Simulation summary

PBEsol+DMFT gives the (1 0 0) NiPdSb2Sr surface (P4/nmm) (4.5 Å thick film) a γ_el of 10.825 mJ/(mol K²).
r2SCAN+rVV10 gives SrY3Se4 (Cmmm) a formation energy relative to the convex hull of 31 meV per atom, an E_coh of 5.32 eV atom⁻¹, a total DOS at the Fermi energy of 0.43 per eV per atom, a γ_band of 8.16 mJ/(mol K²) and a mass density of 5.58 g cm⁻³.
r2SCAN+rVV10 gives Sb3SnZn2 (Cc) a formation energy relative to the convex hull of 44 meV per atom, an E_coh of 2.57 eV atom⁻¹, a total DOS at the Fermi energy of 0.39 per eV per atom, a γ_band of 5.46 mJ/(mol K²), a mass density of 5.75 g cm⁻³ and a formation energy with SOC of -0.032 eV atom⁻¹.
r2SCAN predicts that Cu11Sb3 with 11/22 of the Cu sublattice occupied by Au and 3/6 of the Sb sublattice by In has an excess volume relative to the pure elements of -5.32 %, a formation enthalpy of -0.00653 eV/atom and an E_hull (compound itself excluded from the hull) of 0.090 eV/atom.
r2SCAN predicts that Mg3NbPt12 (P4/mmm) has a formation energy relative to the convex hull of 2 meV per atom, an E_coh of 5.66 eV atom⁻¹, a total DOS at the Fermi energy of 0.71 per eV per atom, a γ_band of 26.9 mJ/(mol K²), a mass density of 17.03 g cm⁻³ and a formation energy with SOC of -0.649 eV atom⁻¹.
PBEsol+DMFT gives karelianite (vanadium sesquioxide) (V2O3) (+0.8% strain applied along the [0001] axis) a γ_el of 75.45 mJ/(mol K²).
PBEsol+DMFT gives CoLa4Sb2 (Cmmm) a γ_el of 12.348 mJ/(mol K²).
r2SCAN gives KNaEuNbO5 (P4/nmm) a constant-volume heat capacity (Cv, 50 K) of 37.8 J/(mol K), a constant-volume heat capacity (Cv, 100 K) of 90.9 J/(mol K), a constant-volume heat capacity (Cv, 200 K) of 152.1 J/(mol K), a constant-volume heat capacity (Cv, 298 K) of 181.8 J/(mol K), a constant-volume heat capacity (Cv, 600 K) of 211.5 J/(mol K) and a constant-volume heat capacity (Cv, 1000 K) of 219.6 J/(mol K).
r2SCAN+rVV10 gives Cl5K2La (Pnma) a constant-volume heat capacity (Cv, 50 K) of 76.8 J/(mol K), a constant-volume heat capacity (Cv, 100 K) of 144.8 J/(mol K), a constant-volume heat capacity (Cv, 200 K) of 182.4 J/(mol K), a constant-volume heat capacity (Cv, 298 K) of 191.2 J/(mol K), a constant-volume heat capacity (Cv, 600 K) of 197.6 J/(mol K) and a constant-volume heat capacity (Cv, 1000 K) of 199.2 J/(mol K).
r2SCAN predicts that NiIrCuGa (Pmmm) has a formation energy relative to the convex hull of 48 meV per atom, an E_coh of 4.83 eV atom⁻¹, a total DOS at the Fermi energy of 0.68 per eV per atom, a γ_band of 6.40 mJ/(mol K²), a mass density of 12.78 g cm⁻³ and a formation energy with SOC of -0.200 eV atom⁻¹.
PBEsol+DMFT gives HfTa2Mn3 (P4/mmm) a γ_el of 20.592 mJ/(mol K²).
r2SCAN predicts that NiBi3 in which iron replaces 1 of 8 nickel atoms has an excess volume relative to the pure elements of -8.86 %, a formation enthalpy of 0.0510 eV/atom and an E_hull (compound itself excluded from the hull) of 0.0674 eV/atom.
r2SCAN+rVV10, harmonic predicts that trifluorosulfonium tetrafluoroborate ((SF3)(BF4)) (R3m) has a r2SCAN ratio of the top to the bottom of the first phonon gap (1 if gapless) of 1.19, a phonon zero-point energy computed with the r2SCAN functional of 79.2 meV per atom and a harmonic vibrational entropy at 298 K from r2SCAN of 212.4 J/(mol K).
r2SCAN+rVV10 predicts that CrMo2S4Se2 (R3m) has a lattice vibrational entropy at 50 K of 14.4 J/(mol K), a lattice vibrational entropy at 100 K of 54.0 J/(mol K), a lattice vibrational entropy at 200 K of 143.1 J/(mol K), a lattice vibrational entropy at 298 K of 216.0 J/(mol K), a lattice vibrational entropy at 600 K of 360.9 J/(mol K) and a lattice vibrational entropy at 1000 K of 472.5 J/(mol K).
PBEsol+DMFT predicts that the (1 1 1) NNi8 surface (Fm-3m) (16.4 Å thick film) has a γ_el of 87.885 mJ/(mol K²).
r2SCAN+rVV10 predicts that Ag5Cl8Na (I-4) has a formation energy relative to the convex hull of 28 meV per atom, an E_coh of 2.80 eV atom⁻¹, a total DOS at the Fermi energy of 0.72 per eV per atom, a γ_band of 23.7 mJ/(mol K²) and a mass density of 4.72 g cm⁻³.
r2SCAN+rVV10 predicts that ClPrTe (P4/nmm) has a lattice vibrational entropy at 50 K of 15.3 J/(mol K), a lattice vibrational entropy at 100 K of 45.3 J/(mol K), a lattice vibrational entropy at 200 K of 88.8 J/(mol K), a lattice vibrational entropy at 298 K of 117.0 J/(mol K), a lattice vibrational entropy at 600 K of 168.3 J/(mol K) and a lattice vibrational entropy at 1000 K of 206.4 J/(mol K).
PBEsol+DMFT gives Al2Co3Cu2Pt (Pmmm) (at the lattice parameters of Ir2Co3PtAl2) a γ_el of 82.32 mJ/(mol K²).
r2SCAN predicts that CHf3Sb (Cmcm) has a formation energy relative to the convex hull of 0.0 meV per atom, an E_coh of 6.64 eV atom⁻¹, a total DOS at the Fermi energy of 0.40 per eV per atom, a γ_band of 4.70 mJ/(mol K²), a mass density of 12.36 g cm⁻³ and a formation energy with SOC of -0.796 eV atom⁻¹.
PBEsol+DMFT predicts that BaFeP2Rh (I-4m2) has a γ_el of 5.575 mJ/(mol K²).
r2SCAN gives Cu4MnZn (P4/mmm) a formation energy relative to the convex hull of 38 meV per atom, an E_coh of 3.42 eV atom⁻¹, a total DOS at the Fermi energy of 0.28 per eV per atom, a γ_band of 3.96 mJ/(mol K²) and a mass density of 8.38 g cm⁻³.
r2SCAN, quasi-harmonic to first order, at constant pressure, with the electrons' part, if any gives CaCdF8NaY (I-4m2) a heat capacity at constant pressure at 300 K (r2SCAN) of 274 J/(mol K).
r2SCAN predicts that Co2Rh (C2/m) has a formation energy relative to the convex hull of 10 meV per atom, an E_coh of 4.98 eV atom⁻¹, a total DOS at the Fermi energy of 0.78 per eV per atom, a γ_band of 5.55 mJ/(mol K²) and a mass density of 10.13 g cm⁻³.
r2SCAN predicts that AlLa8Mg2 (C2/m) has a formation energy relative to the convex hull of 47 meV per atom, an E_coh of 3.60 eV atom⁻¹, a total DOS at the Fermi energy of 1.03 per eV per atom, a γ_band of 26.7 mJ/(mol K²) and a mass density of 5.32 g cm⁻³.